Simulation summary

1. Pd3Si4 in R-3m: GGA-PBEsol unit cell volume (hexagonal axes) 326.2 Å³, number of formula units Z 3
2. NbW2Si6 in C222: PET-OMat-S (machine-learned potential) conventional cell volume 251.7 Å³, number of formula units Z 2
3. D03 YMg3: GGA-PBE cell volume V 392.8 Å³, number of formula units Z 4
4. B2NP in P-6m2: rev-vdW-DF2 unit-cell volume (4 atoms) 52.96 Å³
5. Y3ScGa4O12 in Pm: HSE conventional cell volume 214.3 Å³, number of formula units Z 1
6. Cs2CdGe3S8 in P212121: vdW-DF-cx volume of the conventional unit cell 1551 Å³, number of formula units Z 4, volume per atom 27.69 Å³
7. ordered ScCu2Si0.5Ge0.5C in Amm2: HSE unit cell volume 269.7 Å³, number of atoms in the cell 20
8. CdPbO2 in P4mm: rev-vdW-DF2 conventional cell volume (4 atoms) 71.32 Å³, volume per atom 17.83 Å³
9. ordered Sn0.5Ge0.25Si0.25 in I-42d: HISS unit cell volume (16 atoms) 438.1 Å³, volume per atom 27.38 Å³
10. NaAlGe2O6 clinopyroxene: r²SCAN cell volume V 442.4 Å³, number of formula units Z 4
11. ordered Ga0.75Al0.25P0.75As0.25 in Cm: PET-OMAD-S+D3(BJ) (machine-learned potential) volume of the conventional unit cell (16 atoms) 323.4 Å³
12. WNiCu2 in Pmc2_1: r²SCAN cell volume (48 atoms) 593.8 Å³, volume per atom 12.37 Å³
13. Co3NiAg2Sb8 in Cm: GGA-PBEsol conventional cell volume 554.3 Å³, number of formula units Z 2, volume per atom 19.80 Å³
14. SrRh2As2 in I4/mmm: r²SCAN volume of the conventional unit cell 199.1 Å³, number of atoms in the cell 10
15. Re3Sn in Pm-3n: HSE cell volume V (Z = 2) 126.9 Å³
16. Na2CuInP2 in P-4m2: GGA-PBE volume of the unit cell (Z = 1) 121.6 Å³, volume per atom 20.27 Å³
17. AgTaO3 in R-3: HSE volume of the conventional unit cell (hexagonal axes, Z = 6) 414.9 Å³
18. Zr6AuIn in P4/mmm: r²SCAN volume of the conventional unit cell 172.6 Å³, number of atoms in the cell 8
19. TaAl5 in P6_322: r²SCAN unit cell volume (Z = 2) 190.9 Å³
20. ZnSnO2 in Pm: GGA-PBEsol cell volume 59.53 Å³, number of formula units Z 1
21. Ti3Al7 in C2/m: EAM (force field) unit cell volume 341.9 Å³, number of formula units Z 2
22. Y12Bi3AsO28 in C2/m: r²SCANh unit cell volume 1174 Å³, number of atoms in the cell 88, volume per atom 13.34 Å³
23. Sc2GaAlO6 in P-6m2: GGA-PBEsol unit cell volume 106.5 Å³, number of formula units Z 1
24. NaLiHgO2 in P4/nmm: r²SCAN unit cell volume (Z = 2) 146.2 Å³, volume per atom 14.62 Å³
25. Ca2CuO3 in Immm: DFT-LDA conventional cell volume 141.8 Å³, number of formula units Z 2
26. RuPtGa2 in P4/mmm: GGA-PBEsol unit cell volume 55.59 Å³, number of atoms in the cell 4
27. MgZnSi2O6 in R3: MACE-MPA-0 (machine-learned potential) conventional cell volume (hexagonal axes) 275.4 Å³, number of formula units Z 3
28. ordered W1.5Mo0.5Rh in Fmm2: BEEF-vdW unit cell volume (24 atoms) 384.9 Å³
29. W2CoNi in Pmmm: SevenNet-0 (machine-learned potential) volume of the conventional unit cell 53.19 Å³, number of formula units Z 1
30. K13Sc24S40 in R-3m: r²SCAN+rVV10 volume of the conventional unit cell (hexagonal axes, 231 atoms) 5161 Å³
31. K2NiF4-type Ba2SnO4: CHGNet 0.3.0 (machine-learned potential) unit-cell volume 239.3 Å³, number of formula units Z 2
32. Ni5Au3 in Cmmm: GGA-PBEsol unit cell volume 206.6 Å³, number of atoms in the cell 16